With r²SCANh, we obtain for Ba4As2O (Aem2) a net magnetic moment of 0.00 μB/formula unit.
With HSEsol, we obtain for Cs12PbHg11Sb12Se36 (Cm) a net magnetic moment of 0.00 μB per formula unit.
Calculations on Ru2CoPtAl4 (Cmmm) with DFT-LDA yield a net magnetic moment per formula unit of 0.00 μB.
With DFT (r2SCAN), we obtain for silicon(IV) oxide (I41/amd) a magnetic moment of 0.00 μB per formula unit.
Calculations on Hf3Ni7C2 (P63/mmc) with DFT (PBE) yield a net magnetic moment per formula unit of 0.00 μB.
With hybrid DFT (HSE06), we obtain for V2GeO4F2 (Pnma) (remark: other calculations of this phase find no net moment) a net magnetic moment of 4.00 μB/formula unit.
With DFT (PBE), we obtain for potassium chromate(V) (I-42m) a net moment of 1.00 μB/formula unit.
Calculations on SnVS4 (P-3m1) with optB86b-vdW (remark: another spin order may be lower) yield a total magnetic moment of 0.58 μB/formula unit.
Calculations on SrPd3Cu2 (P6/mmm) with DFT (r2SCAN) yield a total magnetic moment per formula unit of 0.00 μB.
Calculations on Ti5FeSn2O (Cm) with DFT (r2SCAN) (remark: another spin order may be lower) yield a total spin moment per formula unit of 3.33 μB.
Calculations on KInB2N2 (P-3m1) with DFT (r2SCAN) yield a total magnetic moment of 0.00 μB/formula unit.
Calculations on Rb2FeSe2 (Ibam) with DFT (PBEsol) (remark: other calculations of this phase find no net moment) yield a total spin moment of 4.0 μB/formula unit.
With r²SCAN+U, we obtain for CsCoO2 (Pna21) a net moment of 0.00 μB/formula unit.
With PBE+D3, we obtain for FeSiO3 (Pbca) (remark: D3 may have made this false; it relaxed far from the starting structure; in its own antiferromagnetic order) a magnetic moment of 0.00 μB/formula unit.
With r²SCAN+rVV10, we obtain for KSbBr4 (C2/c) a magnetic moment of 0.00 μB/formula unit.
With DFT (r2SCAN), we obtain for Li2NbCoAs2 (P-4m2) a magnetic moment per formula unit of 0.00 μB.
With DFT (PBEsol), we obtain for NaTiNb2O6 (P4/mmm) (remark: another spin order may be lower) a total magnetic moment per formula unit of 2.10 μB.
With LDA (VWN), we obtain for vanadium(IV) selenide (P-3m1) (remark: doubtful) a total magnetic moment of 0.00 μB/formula unit.
Calculations on Co6PtGe4 (P3m1) with DFT-LDA (remark: another spin order may be lower) yield a total magnetic moment of 2.72 μB/formula unit.
With hybrid DFT (HSE06), we obtain for thiogallate-type Hg2SnSe4 a net moment per formula unit of 0.00 μB.
Calculations on URh2Ge2 (I4/mmm) with hybrid DFT (HSE06) yield a net moment of 0.00 μB per formula unit.
With TASK, we obtain for Ta2VO6 (P-31m) (remark: other calculations of this phase find no net moment) a total spin moment of 3.00 μB per formula unit.
With DFT (PBE), we obtain for Rb2CrF6 (Fm-3m) a net moment per formula unit of 2.00 μB.
Calculations on tribarium dinitride (C2/m) with DFT (r2SCAN) yield a net moment of 0.00 μB/formula unit.